LaNi2In [Pmma, No. 51] by r2SCAN => (1/ρ)(dρ/dT) at 300 K 0.35 % per K, electrical resistivity at 77 K 6.7 μΩ cm, resistivity of a 8 nm nanowire along the most favorable of the three axes at 300 K 45 μΩ cm, current-weighted electron mean free path at 300 K 6.0 nm, Drude scattering time τ at 300 K 11 fs, electronic heat conductivity λ_e at 300 K by the Wiedemann–Franz–Lorenz law 22 W/m-K
SrAu2 [Imma, No. 74] by PBEsol + spin-orbit coupling => (1/ρ)(dρ/dT) at 300 K 0.34 % per K, electrical resistivity at 77 K 3.0 μΩ cm, resistivity of a 8 nm nanowire along the most favorable of the three axes at 300 K 24 μΩ cm, current-weighted electron mean free path at 300 K 15 nm, Drude scattering time τ at 300 K 18 fs, electronic heat conductivity λ_e at 300 K by the Wiedemann–Franz–Lorenz law 54 W/m-K
YNiGa5 [P4/mmm, No. 123] by r2SCAN => (1/ρ)(dρ/dT) at 300 K 0.35 % per K, electrical resistivity at 77 K 3.0 μΩ cm, resistivity of a 8 nm nanowire along the most favorable of the three axes at 300 K 25 μΩ cm, current-weighted electron mean free path at 300 K 7.7 nm, Drude scattering time τ at 300 K 8.5 fs, electronic heat conductivity λ_e at 300 K by the Wiedemann–Franz–Lorenz law 44 W/m-K
CaHg2 [P6/mmm] by r2SCAN => (1/ρ)(dρ/dT) at 300 K 0.34 % per K, electrical resistivity at 77 K 5.6 μΩ cm, resistivity of a 8 nm nanowire along the most favorable of the three axes at 300 K 28 μΩ cm, current-weighted electron mean free path at 300 K 6.8 nm, Drude scattering time τ at 300 K 7.4 fs, electronic heat conductivity λ_e at 300 K by the Wiedemann–Franz–Lorenz law 30 W/m-K